SrPdSb (P-6m2, no. 187); PBEsol; square-wire resistivity ρ (w = 8 nm, T = 300 K): 27.3 μΩ cm
Pt2CuZn (P4/mmm, no. 123); PBEsol; square-wire resistivity ρ (w = 8 nm, T = 300 K): 15.6 μΩ cm
Zr3InB (Pm-3m, no. 221); PBEsol; square-wire resistivity ρ (w = 8 nm, T = 300 K): 92.3 μΩ cm
NaPdH (P-6m2, no. 187); PBEsol; square-wire resistivity ρ (w = 8 nm, T = 300 K): 25.0 μΩ cm
PtThTe (P4/nmm, no. 129); PBEsol; square-wire resistivity ρ (w = 8 nm, T = 300 K): 43.7 μΩ cm
SrPd2As2 (I4/mmm); PBEsol; square-wire resistivity ρ (w = 8 nm, T = 300 K): 28.5 μΩ cm
TiMoC2 (P63/mmc, no. 194); PBEsol; square-wire resistivity ρ (w = 8 nm, T = 300 K): 90.3 μΩ cm
CsSn2 (P-3m1, no. 164); PBEsol; square-wire resistivity ρ (w = 8 nm, T = 300 K): 106.2 μΩ cm